Simulation summary

## Li3RhSi [R3m]
r2SCAN+rVV10 results
unit-cell volume (hexagonal axes, 15 atoms): 199.9 Å³

## Ca2Be3N3F [Cmce]
hybrid DFT (HSE06) results
unit cell volume (Z = 8): 794.2 Å³